{"formula": "trigonal lithium hexafluorozirconate(10-11) surface", "case": "film 9.5 angstroms in thickness", "xc": "LDA", "surface electron affinity [eV]": 3.64}
{"formula": "Ca2SiSe4", "sg": "Pnma", "case": "(110) surface, ending in Se over Se, from the bulk band edges", "xc": "r2SCAN+rVV10", "surface electron affinity [eV]": 3.68}
{"formula": "trigonal Na₂(NH₃)₂B₁₂H₁₂(10-10) surface", "sg": "P-3m1", "case": "terminated by H over H and NaN, from the bulk band edges", "xc": "HSE06", "surface electron affinity [eV]": 0.93}
{"formula": "orthorhombic Bi₃FeO₆(010) surface", "sg": "Cmc2₁", "case": "terminated by 2 O over O, from the bulk band edges", "xc": "r2SCAN+U", "surface electron affinity [eV]": 3.75}